DFT results

crystal  space group  case  functional  result
CaMnO2  P4/mmm  on the lattice of CaFeO2  optB88-vdW  DOS within ~0.2 eV of E_F 0.342 states/eV per atom; mean Fermi velocity ⟨v_F⟩ 2.779 10⁵ m/s; spin polarization ratio near the Fermi energy -44.79 %; largest local magnetic moment (spin contribution) 3.123 Bohr magnetons
RbKO6  C2/m  -  HSE  DOS within ~0.2 eV of E_F 0.867 states/eV per atom
W3Mo3Pt2  P-4m2  -  HSE  DOS within ~0.2 eV of E_F 0.602 states/eV per atom
NbRuZn  P63/mmc  -  r²SCAN  DOS within ~0.2 eV of E_F 1.234 states/eV per atom; intraband plasma frequency ω_p (isotropic average) 3.889 eV; unscreened plasma energy in the basal plane 3.542 eV; Drude plasma energy ħω_p along the c axis 4.504 eV; bulk resistivity × MFP, directional mean 9.004 10⁻¹⁶ Ω m²; (ρλ)_ab 11.88 10⁻¹⁶ Ω m²